Calculations on CdAlSbTe [Cc, No. 9] with r2SCAN+rVV10 yield a M$_{tot}$ of 0.00 μB per formula unit.
Calculations on ZnMn$_{3}$O$_{7}$ [R-3, No. 148] with r2SCAN+U yield a M$_{tot}$ of 9.00 μB per formula unit.
With WC, we obtain for Ag$_{2}$Pd$_{2}$Ni [P2/m, No. 10] (remark: another spin order may be lower) a M$_{tot}$ of 0.71 μB per formula unit.
With N12-SX, we obtain for PdFeOTe [P4/nmm] (remark: other calculations of this phase find no net moment) a M$_{tot}$ of 3.62 μB per formula unit.
Calculations on CeIr2Ga2 [I4/mmm] with DFT (LDA) yield a M$_{tot}$ of 0.39 μB per formula unit.
With DFT-PBEsol, we obtain for Sc12Co5Al [Immm] a M$_{tot}$ of 0.00 μB per formula unit.
Calculations on BaCdS2 [Pnma] with DFT-r2SCAN yield a M$_{tot}$ of 0.00 μB per formula unit.
With DFT-r2SCAN, we obtain for barium metaniobate [Pbam, No. 55] a M$_{tot}$ of 0.00 μB per formula unit.